Simulation summary

Crystal	Symmetry	Method	Result
La2In2Si	Cmcm	r2SCAN	volume 28 Å^3/atom
CuGeO3	C2/m, no. 12	r2SCAN+rVV10	gravimetric heat capacity at constant volume (298 K) 0.494 J g⁻¹ K⁻¹